First-principles data

According to DFT-r2SCAN, La<sub>2</sub>Rh<sub>3</sub> (Fdd2) has an unscreened free-carrier plasma energy ħω_p of 2.08 eV, a smallest principal value of unscreened ħω_p of 1.61 eV, an energy of the lowest plasmon mode of 10.15 eV, a solar absorptance at zero transmittance of 41 %, a VLT (10 nm film) of 17 % and a bandwidth of hyperbolic dispersion of 0.00 eV.

According to r2SCAN+rVV10, Bi (0001) bonded to ZrSiO<sub>4</sub> (101) (zircon structure) has an interfacial separation of 2.65 Å.

According to r2SCAN+D4, RaGaO6I (P312) has a lowest optical phonon frequency at Γ (imaginary shown as negative) of 79.12 cm-1, an orientationally averaged electronic relative permittivity ε<sub>r</sub>,∞ of 3.216, a long-wavelength index of refraction (isotropic average) of 1.793 and a double refraction (n<sub>e</sub> − n<sub>o</sub>) of -0.077.

At the DFT-r2SCAN level, Au<sub>6</sub>Ba<sub>14</sub>Rh<sub>3</sub> (Cm) shows a per-atom electron population of the occupied Ba(5p) states of 6.0, an E<sub>F</sub>-referenced center of mass of the occupied Ba 5p partial DOS of -14.26 eV, a per-atom electron population of the occupied Rh(4d) states of 9.1, an E<sub>F</sub>-referenced center of mass of the occupied Rh 4d partial DOS of -1.96 eV, a per-atom electron population of the occupied Au(5d) states of 9.9 and an E<sub>F</sub>-referenced center of mass of the occupied Au 5d partial DOS of -4.66 eV.